Computed values

HSE06 gives cubic Y$_3$Sb$_5$O$_{12}$ (I-43m, No. 217) a net moment of 0.00 μB/formula unit.
PBEsol gives hexagonal ZrNiSiH (P-6m2, No. 187) a total magnetic moment of 0.00 μB per formula unit.
r²SCAN+rVV10 predicts that tetragonal MgGe$_2$Bi$_2$ (I4/mmm, No. 139) has a magnetic moment per formula unit of 0.00 μB.
rev-vdW-DF2 gives tetragonal Pu$_3$Cd (P4mm, No. 99) a net magnetic moment per formula unit of 0.00 μB.
r2SCAN predicts that cubic Ra$_2$YOsO$_6$ (Fm-3m, No. 225) has a magnetic moment of 0.00 μB per formula unit.
r2SCAN predicts that Cu2Ge2Te3 (R-3m) has a total spin moment of 0.00 μB per formula unit.
r2SCAN predicts that orthorhombic La$_3$Al$_4$ (Cmcm, No. 63) has a total magnetic moment per formula unit of 0.00 μB.
r²SCAN+rVV10 predicts that monoclinic LaCBr (C2/m, No. 12) has a magnetic moment of 0.00 μB/formula unit.
r²SCANh predicts that monoclinic Lu$_6$In$_5$BO$_{18}$ (Cm, No. 8) has a net moment of 0.00 μB/formula unit.
r2SCAN predicts that hexagonal Hf$_5$Ti$_2$B$_2$ (P-6m2, No. 187) has a total spin moment per formula unit of 0.00 μB.
LAK gives tetragonal Fr$_2$MnI$_5$Cl (I4mm, No. 107) (remark: another spin order may be lower) a magnetic moment of 3.03 μB per formula unit.
rev-vdW-DF2 gives monoclinic Zr$_3$Te$_4$S$_2$ (C2/m, No. 12) a total magnetic moment of 0.00 μB per formula unit.
PBE gives orthorhombic Fe$_3$NiAsP (Pmc2$_1$, No. 26) (remark: another spin order may be lower) a net magnetic moment of 3.83 μB/formula unit.
r2SCAN gives Yb2Si2O7 (C2/m) a magnetic moment per formula unit of 0.00 μB.
PBEsol+SOC predicts that Co2B (I4/mcm) has a magnetic moment per formula unit of 1.77 μB.
HSE06 predicts that CaMn3SiGe3O12 (R-3) (remark: not the ground state) has a total magnetic moment of 15.0 μB/formula unit.
r²SCAN+U predicts that monoclinic NaTiO$_2$ (C2/m, No. 12) has a magnetic moment per formula unit of 0.00 μB.
r2SCAN gives rhombohedral germanium dioxide (GeO$_2$) (R32, No. 155) a net moment of 0.00 μB/formula unit.
PBEsol gives Zr2MnVPt4 (#65) (remark: doubtful; another spin order may be lower) a net magnetic moment of 2.14 μB per formula unit.
r²SCAN+U gives tetragonal NaYVO$_4$ (P4/nmm, No. 129) a magnetic moment of 0.00 μB/formula unit.
rVV10 predicts that V2Sn3Se10 (C2/m) (remark: another spin order may be lower) has a total spin moment of 1.69 μB/formula unit.
r2SCAN gives rhombohedral Pd$_3$Ni$_4$ (R3m, No. 160) (remark: another spin order may be lower) a net moment of 4.28 μB per formula unit.
r2SCAN predicts that tetragonal KMn$_2$HS$_2$ (P4/mmm, No. 123) has a total magnetic moment of 0.00 μB per formula unit.
r2SCAN gives rhombohedral potassium chromium disulfide (KCrS$_2$) (R-3m, No. 166) a magnetic moment of 3.0 μB per formula unit.